Q: What does DFT (r2SCAN) give for tetragonal CoCr$_{4}$V$_{5}$ [P4/mmm, tetragonal]?
A: The V 3d PDOS per atom integrated over occupied states is 3.9, the occupied V 3d band center relative to the Fermi level is -1.74 eV, the Cr 3d PDOS per atom integrated over occupied states is 5.2, the occupied Cr 3d band center relative to the Fermi level is -1.68 eV, the Co 3d PDOS per atom integrated over occupied states is 7.8 and the occupied Co 3d band center relative to the Fermi level is -2.50 eV.